Compound & Symmetry & Method & Result \\
\hline
MgTi3N4 & Cmmm & DFT (r2SCAN) & volume of the unit cell 152.6 Å³; number of atoms in the cell 16 \\
hexagonal PbTe & P63/mmc & DFT (r2SCAN) & volume of the unit cell 141.7 Å³; number of atoms in the cell 4 \\
CsAg2VSeS3 & C2 & r²SCAN+rVV10 & volume of the unit cell (Z = 4) 869.4 Å³; volume per atom 27.17 Å³ \\
monoclinic Ag2InTe3 & C2/m & r²SCAN+rVV10 & volume of the unit cell (72 atoms) 2332 Å³ \\
tetragonal CsReO4 & I41/amd & MACE-MPA-0 (machine-learned potential) & volume of the unit cell (24 atoms) 577.6 Å³ \\
cubic TaO & Pm-3m & DFT (r2SCAN) & volume of the unit cell (Z = 3) 74.54 Å³ \\
monoclinic SrPt4Sb4P2 & Cc & DFT (r2SCAN) & volume of the unit cell (44 atoms) 968.3 Å³ \\
tetragonal Ag5F4Br & I4/m & DFT (PBEsol) & volume of the unit cell (20 atoms) 314.4 Å³ \\
triclinic SrPbP2Se6 & P-1 & r²SCAN+rVV10 & volume of the unit cell 527.6 Å³; number of formula units Z 2 \\
orthorhombic Zr2TaNbGe2 & Immm & mBEEF & volume of the unit cell 218.6 Å³; number of atoms in the cell 12; volume per atom 18.21 Å³ \\
tetragonal Sr3O(CO4) & I4/mcm & DFT (r2SCAN) & volume of the unit cell 465.8 Å³; number of atoms in the cell 36; volume per atom 12.94 Å³ \\
L10 VRh & - & DFT (LDA) & volume of the unit cell 25.84 Å³; number of atoms in the cell 2; volume per atom 12.92 Å³ \\
Cs2Cu2Br3Cl3 & Fmm2 & PET-OMAD-S (machine-learned potential) & volume of the unit cell (40 atoms) 1105 Å³ \\
orthorhombic TiSiO4 & Cmmm & DFT (LDA) & volume of the unit cell (12 atoms) 106.7 Å³; volume per atom 8.894 Å³ \\
hexagonal TiMoS2 & P-6m2 & DFT (r2SCAN) & volume of the unit cell 58.24 Å³; number of atoms in the cell 4 \\
orthorhombic Ba5P2OS & Cmc21 & r²SCAN+rVV10 & volume of the unit cell 1124 Å³; number of atoms in the cell 36 \\